VCo4Al3 in No. 123 was studied in DFT (LDA) (remark: doubtful), where its unit cell volume (Z = 1) equals 87.56 Å³.

TiCrMo2C2N2 in P-3m1 was studied in MACE-MPA-0 (machine-learned potential), where its unit cell volume equals 155.9 Å³ and its number of formula units Z equals 2.

Within r²SCAN+rVV10, C5H8O5Zn in No. 14 is found to have a unit cell volume (76 atoms) of 664.2 Å³.

In2SnTe4 in No. 111 was studied in r²SCAN+rVV10, where its unit cell volume equals 276.0 Å³, its number of atoms in the cell equals 7 and its volume per atom equals 39.43 Å³.

Within hybrid DFT (HSE06), NbPt in No. 10 is found to have a unit cell volume of 95.99 Å³ and a number of atoms in the cell of 6.

V3BrCl5 in No. 157 was studied in DFT (r2SCAN), where its unit cell volume (9 atoms) equals 210.2 Å³ and its volume per atom equals 23.36 Å³.

Within r²SCAN+rVV10, Ba2P2Se6 in P21/c is found to have a unit cell volume of 572.8 Å³ and a number of atoms in the cell of 20.

Within DFT-PBEsol, Si7Ge in No. 8 is found to have a unit cell volume of 325.3 Å³, a number of formula units Z of 2 and a volume per atom of 20.33 Å³.

cubic double perovskite Sr2MnWO6 in No. 225 was studied in r²SCAN+U, where its unit cell volume (40 atoms) equals 522.4 Å³.

Hg2ZnTe3 in No. 164 was studied in DFT-PBEsol, where its unit cell volume (6 atoms) equals 153.3 Å³.

Within DFT (LDA), MgNi2Sb in Fm-3m is found to have a unit cell volume (Z = 4) of 217.9 Å³.

Within r²SCAN+D4, Ca3BBiO3 in No. 194 is found to have a unit cell volume of 295.1 Å³ and a number of formula units Z of 2.

Within SCAN+rVV10, MgZn3SSe3 in No. 156 is found to have a unit cell volume of 178.9 Å³ and a number of atoms in the cell of 8.

Within r²SCAN+rVV10, CrMo7S14 in No. 146 is found to have a unit cell volume (hexagonal axes) of 1183 Å³ and a number of atoms in the cell of 66.

CdZn3O4 in Pmn21 was studied in DFT (r2SCAN), where its unit cell volume equals 205.1 Å³ and its number of atoms in the cell equals 16.

Within DFT (r2SCAN), SrCdHf2O6 in No. 26 is found to have a unit cell volume (Z = 2) of 260.8 Å³ and a volume per atom of 13.04 Å³.

Within DFT (r2SCAN), NbVSi in No. 62 is found to have a unit cell volume (12 atoms) of 175.7 Å³.

ZrTiCu4In2 in P4/mmm was studied in HSEsol, where its unit cell volume equals 122.1 Å³ and its number of atoms in the cell equals 8.

Ba2Ag4InSi3 in No. 115 was studied in mBEEF, where its unit cell volume (10 atoms) equals 229.8 Å³.

Sn2Ge2SSe3 in No. 6 was studied in r²SCAN+rVV10, where its unit cell volume equals 198.5 Å³ and its number of formula units Z equals 1.

TaNb2Mn in No. 123 was studied in DFT (r2SCAN), where its unit cell volume (4 atoms) equals 67.20 Å³.

KMn2InTe4 in No. 121 was studied in r²SCAN+rVV10, where its unit cell volume equals 546.9 Å³ and its number of atoms in the cell equals 16.

ZnPdGa2Te5 in No. 4 was studied in r²SCAN+rVV10, where its unit cell volume (Z = 2) equals 531.9 Å³.

Within DFT (r2SCAN), Ca3Ni4As4 in No. 71 is found to have a unit cell volume (Z = 2) of 365.2 Å³.

Within r²SCAN+D4, C2H2NBr2 in P-1 is found to have a unit cell volume of 232.4 Å³ and a number of formula units Z of 2.

Zr3Sn in No. 221 was studied in PET-OMAD-S (machine-learned potential), where its unit cell volume (Z = 1) equals 85.17 Å³ and its volume per atom equals 21.29 Å³.

Within DFT (LDA), Ge3As4 in No. 215 is found to have a unit cell volume (Z = 1) of 159.1 Å³ and a volume per atom of 22.72 Å³.

Cs2NaMnH6 in No. 164 was studied in DFT-PBEsol, where its unit cell volume (Z = 1) equals 184.7 Å³.

CrTaO4 in No. 109 was studied in hybrid DFT (HSE06), where its unit cell volume equals 259.9 Å³, its number of formula units Z equals 4 and its volume per atom equals 10.83 Å³.

Within PBE+U, BaFe2N2O8 in No. 1 is found to have a unit cell volume of 149.9 Å³, a number of formula units Z of 1 and a volume per atom of 11.53 Å³.

Within hybrid DFT (HSE06), Cs2KRbTe4Se2 in No. 8 is found to have a unit cell volume of 859.0 Å³ and a number of atoms in the cell of 20.

LaY2ScIn4 in No. 166 was studied in DFT (r2SCAN), where its unit cell volume (hexagonal axes) equals 641.4 Å³, its number of formula units Z equals 3 and its volume per atom equals 26.72 Å³.